According to r2SCAN, BaRu3As2 (space group P6/mmm) (no spin) has a formation energy from the elements of -0.32 eV per atom.